Computed values

Task: estimate the DD-r2SCANH with spin-orbit coupling result for cubic Mg4S7TeZn4 (space group #216).
Answer: DD-r2SCANH minimum direct gap minus fundamental gap 0.00 eV

Task: estimate the rev-vdW-DF2 result for rhombohedral Ag2Cl6Sn (space group #148).
Answer: heat of formation -0.86 eV per atom

Q: What does r2SCAN+D3(BJ) give for a two-dimensional structure of monoclinic Bi2SbScTe6 (space group #6) (N = 2 layers) (remark: doubtful)?
A: The VBM depth below vacuum is 5.50 eV.

Task: estimate the HSE06 result for interstitial P in chalcopyrite InGaP2 (space group I-42d).
Answer: (+1/0) thermodynamic transition level above the valence band edge 1.11 eV, donor ionization energy (+1/0) 0.85 eV, acceptor ionization energy (0/-1) 1.33 eV and (0/-1) thermodynamic transition level below the conduction band edge 0.64 eV

Task: estimate the r2SCAN result for tetragonal AgFePt4 (space group #123).
Answer: resistivity × MFP, worst axis 22.9 ×10⁻¹⁶ Ω m² and degree of transport spin polarisation 8 %

Task: estimate the HSE06 result for SrBiCuS3 (space group Pnma).
Answer: ε_inf 7.78, refr. index 2.79, birefringence 0.122, normal-incidence reflectivity from ε∞ 0.223 and electronic polarizability 22.3 Å³ per formula unit

Q: What does HSE06 give for tetragonal ClFNa2 (space group #129)?
A: The calculated smallest valence-to-conduction band separation at the same k-point is 6.48 eV and the calculated Eg (with SOC) is 6.43 eV.

Q: What does r2SCAN with HSE06 band edges give for an Y-on-Ba substitution (Y_Ba) in monoclinic Ba2LaO6Ta (space group #14) (remark: further charges may be stable)?
A: The (+1/0) thermodynamic transition level above the valence band edge is 4.68 eV.